chalcopyrite AgGaSe2 (space group I-42d), Cd substituting for Ga, 1 in 10 / HSE06 hybrid DFT / calculated maximum gap around the Fermi energy 1.316 eV / calculated energy gap between occupied and unoccupied states 0.000 eV [measured: undoped AgGaSe2 (chalcopyrite, I-42d): band gap 1.8 eV (298 K)]